At the r²SCAN+rVV10 level, Cu2HgSiTe2Se2 (Fmm2) shows a constant-volume heat capacity (Cv, 50 K) of 83.2 J/(mol K), a constant-volume heat capacity (Cv, 100 K) of 139.2 J/(mol K), a constant-volume heat capacity (Cv, 200 K) of 177.6 J/(mol K), a constant-volume heat capacity (Cv, 298 K) of 188.8 J/(mol K), a constant-volume heat capacity (Cv, 600 K) of 196.8 J/(mol K) and a constant-volume heat capacity (Cv, 1000 K) of 198.4 J/(mol K).

At the r2SCAN meta-GGA level, Fe₄NbB₂ (Cmmm, no. 65) shows a hull distance of 74 meV/atom, a cohesion energy of 5.63 eV/atom, a DOS at EF of 0.36 per eV per atom, a bare Sommerfeld coefficient of 5.95 mJ/(mol K²) and a volumetric mass density of 7.59 g/cm^3.

At the r2SCAN meta-GGA level, WC-type MoP shows a lowest zone-center optical phonon frequency (negative if imaginary) of 397.3 1/cm, a directionally averaged linear coefficient of thermal expansion (CTE) at room temperature of 5.402 ppm/°C, an α⊥c(300 K) of 5.709 ppm/°C, a linear expansion coefficient α∥c at room temperature of 4.788 ppm/°C, a macroscopic Grüneisen parameter at room temperature of 1.493 and a heat capacity Cp at room temperature of 42.92 J/(mol K).

According to PBEsol+DMFT, Cu₆PtNiCo₂ (Pm, no. 6) has an electronic specific-heat coefficient γ of 85.71 mJ/(mol K²).

According to r2SCAN meta-GGA, Sn₄Zr₆Y (R3̄m, no. 166) has a hull distance of 82 meV/atom, a cohesion energy of 5.24 eV/atom, a DOS at EF of 0.83 per eV per atom, a bare Sommerfeld coefficient of 21.6 mJ/(mol K²), a volumetric mass density of 7.13 g/cm^3 and a formation energy E_f calculated with spin–orbit coupling (SOC) of -0.573 eV/atom.

According to PBEsol+DMFT, RuCrTe (Cmcm, no. 63) (under 4 GPa pressure) has an electronic specific-heat coefficient γ of 11.496 mJ/(mol K²).

According to PBEsol+DMFT, Zn₃Ni₂Ti₃ (P6̄2m, no. 189) (constrained to the Ti₃Ni₂Au₃ lattice) has an electronic specific-heat coefficient γ of 20.544 mJ/(mol K²).

At the r2SCAN meta-GGA level, La3CoGa3Sn2 (P-62m) shows a hull distance of 136 meV/atom, a cohesion energy of 4.12 eV/atom, a DOS at EF of 0.40 per eV per atom, a bare Sommerfeld coefficient of 8.46 mJ/(mol K²), a volumetric mass density of 6.94 g/cm^3 and a formation energy E_f calculated with spin–orbit coupling (SOC) of -0.615 eV/atom.